1. Na3Co4As4 (sodium cobalt arsenide) [I-43m, No. 217], double counting: fixed, bands: r2scan, kelvin: 600, wavelength: 5000: r²SCAN+DMFT at 600 K with no U on the anions and a fixed double counting paramagnetic gap from the DMFT optics calculation 0.0 eV, reflectivity at 5000 nm (DMFT) 78 %, absorption coefficient at a wavelength of 5000 nm from dynamical mean-field theory 18.9 per μm, ∫σ_DMFT(ω)dω/∫σ_band(ω)dω for ħω below 0.5 eV 105 %, α_sol (flat surface, DMFT) 46 %, light transmittance τ_v (metal film, thickness 10 nm, DMFT) 33 %